Calculated properties

r2SCAN gives CoAl3 (Pnma) a 450 nm reflectance of 50 %, a 550 nm reflectance of 48 %, a 633 nm reflectance of 47 % and a 650 nm reflectance of 48 %.

r2SCAN+rVV10 gives a-HfO2-Y2O3-Ta2O5 (molar ratio 71.8:21.8:6.4) (remark: a learned potential made the glass; this method failed its lab check; its conductivities tend to be low) an Allen-Feldman thermal conductivity at 300 K of 0.839 W/mK and a thermal diffusivity D at T = 300 K of 0.338 mm²/s.